First-principles data

compound & space group & functional & remark & result \\
\hline
Hf2Pt6B & Fm-3m & DFT (r2SCAN) & - & unit cell volume (Z = 4) 559.8 Å³ \\
trigonal YbAl$_{2}$Ge$_{2}$ & P$\bar{3}$m1 & PET-OMat-S (machine-learned potential) & doubtful: it relaxed to a cell whose proportions differ from the given one's by over 8% & unit cell volume 102.9 Å³; number of atoms in the cell 5 \\
MoGeSi & Cmmm & DFT (PBEsol) & - & unit cell volume 172.3 Å³; number of formula units Z 4 \\
rhombohedral Ag$_{2}$TaNbO$_{6}$ & R3 & DFT (PBE) & - & unit cell volume (hexagonal axes) 375.6 Å³; number of formula units Z 3 \\
monoclinic ZnGa$_{2}$Te$_{4}$ & C2 & DFT (PBEsol) & - & unit cell volume 414.6 Å³; number of formula units Z 2; volume per atom 29.61 Å³ \\
PbMgSSe & P3m1 & PET-MAD-S 1.6 (machine-learned potential) & - & unit cell volume (Z = 1) 122.4 Å³ \\
orthorhombic Hf$_{4}$Zn$_{3}$Al & Pmm2 & DFT (r2SCAN) & - & unit cell volume (8 atoms) 146.5 Å³ \\
orthorhombic WOs$_{3}$B$_{4}$ & Fmm2 & DFT (r2SCAN) & - & unit cell volume 336.3 Å³; number of formula units Z 4; volume per atom 10.51 Å³ \\
monoclinic RbAgHfTe$_{3}$ & P2$_{1}$/m & r²SCAN+rVV10 & - & unit cell volume (12 atoms) 382.3 Å³ \\
monoclinic Y$_{2}$FeMoCSi$_{2}$ & Cm & HSE12+SOC & - & unit cell volume (14 atoms) 227.5 Å³ \\
TaNb5N6 & P-62m & PET-OMAD-S (machine-learned potential) & - & unit cell volume (Z = 1) 125.4 Å³ \\
orthorhombic ScNiAs & Pnma & DFT (PBE) & - & unit cell volume 185.0 Å³; number of formula units Z 4 \\